First-principles data

r2SCAN run on Zr6C2O3N (001) surface in #12, terminated by 3 O over 3 Zr finished: work function = 5.0 eV